Simulation summary

At the DFT (r2SCAN) level, Co<sub>3</sub>VTi<sub>2</sub> (P-3m1, No. 164) shows a colour CIELAB (L*) of 76, a colour CIELAB (a*) of 0.00, a colour CIELAB (b*) of -4 and a colour CIELAB (C*) of 4.

At the DFT (r2SCAN) level, CoFeZrSc (P4mm, No. 99) shows a colour CIELAB (L*) of 75, a colour CIELAB (a*) of 4, a colour CIELAB (b*) of -1 and a colour CIELAB (C*) of 4.

At the DFT (r2SCAN) level, Y2VNi9 (P4/mmm) shows a colour CIELAB (L*) of 83, a colour CIELAB (a*) of -2, a colour CIELAB (b*) of 1 and a colour CIELAB (C*) of 2.

At the DFT (r2SCAN) level, thiospinel CuIr2S4 (Fd-3m) shows a colour CIELAB (L*) of 66, a colour CIELAB (a*) of -2, a colour CIELAB (b*) of -1 and a colour CIELAB (C*) of 2.

According to DFT (r2SCAN), AgPtCa (Cmcm, No. 63) has a colour CIELAB (L*) of 78, a colour CIELAB (a*) of 3, a colour CIELAB (b*) of 8 and a colour CIELAB (C*) of 9.

At the DFT (r2SCAN) level, AlPtNiTi (F-43m, No. 216) shows a colour CIELAB (L*) of 74, a colour CIELAB (a*) of 2, a colour CIELAB (b*) of -1 and a colour CIELAB (C*) of 2.

At the DFT (r2SCAN) level, InAu<sub>6</sub>Zr (C2/m, No. 12) shows a colour CIELAB (L*) of 83, a colour CIELAB (a*) of 2, a colour CIELAB (b*) of 3 and a colour CIELAB (C*) of 3.

At the DFT (r2SCAN) level, La2CoAl8 (P4/mmm) shows a colour CIELAB (L*) of 81, a colour CIELAB (a*) of 2, a colour CIELAB (b*) of -2 and a colour CIELAB (C*) of 3.

According to DFT (r2SCAN), HgTb (Pm-3m, No. 221) has a colour CIELAB (L*) of 75, a colour CIELAB (a*) of 1, a colour CIELAB (b*) of -3 and a colour CIELAB (C*) of 3.

According to r2SCAN+rVV10, Y4S3 (R-3m) has a colour CIELAB (L*) of 86, a colour CIELAB (a*) of -8, a colour CIELAB (b*) of 21 and a colour CIELAB (C*) of 23.

At the DFT (r2SCAN) level, Au<sub>3</sub>AgSc<sub>4</sub> (R-3m, No. 166) shows a colour CIELAB (L*) of 64, a colour CIELAB (a*) of 15, a colour CIELAB (b*) of 4 and a colour CIELAB (C*) of 16.

According to DFT (r2SCAN), PtV<sub>8</sub> (I4/mmm, No. 139) has a colour CIELAB (L*) of 80, a colour CIELAB (a*) of 3, a colour CIELAB (b*) of 2 and a colour CIELAB (C*) of 4.

At the r2SCAN+rVV10 level, Bi<sub>7</sub>In<sub>6</sub>Ba<sub>4</sub> (Im-3m, No. 229) shows a colour CIELAB (L*) of 82, a colour CIELAB (a*) of -1, a colour CIELAB (b*) of 0.00 and a colour CIELAB (C*) of 1.

At the DFT (r2SCAN) level, Ga<sub>3</sub>NiBa (Cmcm, No. 63) shows a colour CIELAB (L*) of 79, a colour CIELAB (a*) of 3, a colour CIELAB (b*) of 7 and a colour CIELAB (C*) of 8.

At the DFT (r2SCAN) level, Cu<sub>2</sub>ScCa (P4/mmm, No. 123) shows a colour CIELAB (L*) of 76, a colour CIELAB (a*) of 0.00, a colour CIELAB (b*) of 13 and a colour CIELAB (C*) of 13.

According to r2SCAN+rVV10, Ba2YAg3Bi4 (P-4m2) has a colour CIELAB (L*) of 69, a colour CIELAB (a*) of 3, a colour CIELAB (b*) of -6 and a colour CIELAB (C*) of 7.